DFT results

* trigonal SrMg2CO (space group P3m1): SevenNet-0 (machine-learned potential) volume of the unit cell (5 atoms) 79.19 Å³, volume per atom 15.84 Å³
* rhombohedral In2NSb (space group R3m): vdW-DF-cx unit cell volume (hexagonal axes) 292.9 Å³, number of atoms in the cell 12
* tetragonal Y2SiS (space group I4_1/amd): GGA-PBEsol cell volume 355.6 Å³, number of atoms in the cell 16
* RuCo (space group R-3m): GGA-PBEsol (remark: not the ground state) unit cell volume (hexagonal axes, 6 atoms) 71.39 Å³
* MoO3 (space group Pnna): HSE06 volume of the unit cell (Z = 4) 226.4 Å³, volume per atom 14.15 Å³
* tetragonal KSrP (space group P4/nmm): LDA cell volume V 199.8 Å³, number of atoms in the cell 6
* rhombohedral Ti4C3N (space group R-3m): r²SCAN unit cell volume (hexagonal axes, Z = 3) 239.0 Å³
* Hf3S (space group I-4): optPBE-vdW cell volume (Z = 8) 610.5 Å³
* cubic HfAg3 (space group Pm-3m): PET-OMat-S (machine-learned potential) unit cell volume (Z = 1) 76.12 Å³
* monoclinic TaSe2H (space group Cm): rVV10 cell volume (Z = 2) 139.8 Å³
* cubic Fe3RuSi4 (space group Im-3m): r²SCAN unit cell volume 173.1 Å³, number of atoms in the cell 16, volume per atom 10.82 Å³
* tetragonal MoIrPt (space group I4mm): GGA-PBEsol unit cell volume 88.21 Å³, number of atoms in the cell 6, volume per atom 14.70 Å³
* orthorhombic Ir4Mg3Si (space group Fmmm): HSE12s unit cell volume (Z = 4) 440.6 Å³
* rhombohedral MgZnO2 (space group R-3m): GGA-PBEsol volume of the conventional unit cell (hexagonal axes) 114.5 Å³, number of formula units Z 3, volume per atom 9.540 Å³
* orthorhombic Mo2S3Se (space group Imm2): PET-OMat-S+D3(BJ) (machine-learned potential) volume of the conventional unit cell 432.6 Å³, number of formula units Z 4, volume per atom 18.03 Å³
* zinc-blende BeS (space group F-43m): HSE06 unit cell volume (Z = 4) 114.4 Å³
* orthorhombic SnTiO4 (space group Cmmm): rigid-ion Morse (force field) unit cell volume 134.4 Å³, number of formula units Z 2
* trigonal Ga2Al3BP6 (space group P3m1): PET-OMAD-S (machine-learned potential) cell volume V 226.1 Å³, number of formula units Z 1, volume per atom 18.84 Å³
* BaMgS2 (space group P4/mmm): GGA-PBEsol volume of the unit cell (4 atoms) 104.0 Å³
* orthorhombic KCs3I4 (space group Cmmm): GGA-PBEsol volume of the unit cell 844.5 Å³, number of formula units Z 2
* MnIr2 (space group Cm): r²SCAN volume of the unit cell (Z = 4) 168.1 Å³
* cubic SnMg (space group Fm-3m): SCAN unit cell volume 206.3 Å³, number of formula units Z 4, volume per atom 25.79 Å³
* monoclinic AgP3O8 (space group C2/m): LDA (remark: doubtful: it relaxed to a cell whose proportions differ from the given one's by over 8%) unit-cell volume 257.1 Å³, number of atoms in the cell 24
* trigonal MgCdZn4O6 (space group P3): GGA-PBEsol volume of the unit cell (Z = 1) 149.9 Å³
* TiSeS (space group P-4m2): SevenNet-l3i5 (machine-learned potential) unit cell volume 509.4 Å³, number of formula units Z 8
* Pb2O3 (space group P21/c): GGA-PBE unit cell volume (Z = 4) 327.4 Å³
* rhombohedral CoPtH6 (space group R-3): GGA-PBEsol volume of the conventional unit cell (hexagonal axes) 157.0 Å³, number of formula units Z 3
* α-aluminum(III) oxide: r²SCAN volume of the conventional unit cell (hexagonal axes, 30 atoms) 255.0 Å³
* Ga4Al2As3Bi3 (space group P3m1): r²SCAN cell volume V (Z = 1) 326.9 Å³
* NdFe2P2 (space group I4/mmm): r²SCAN volume of the conventional unit cell 162.2 Å³, number of formula units Z 2, volume per atom 16.22 Å³
* Pb3SnHgTe5 (space group R3m): MACE-MPA-0 (machine-learned potential) conventional cell volume (hexagonal axes) 1006 Å³, number of formula units Z 3
* monoclinic RbLi4Br5 (space group P2_1): r2SCAN+rVV10 unit cell volume 558.0 Å³, number of formula units Z 2